Q: What does r2SCAN meta-GGA give for Au2PtIrLa4 (No. 10)?
A: The D(EF) is 0.54 per eV per atom.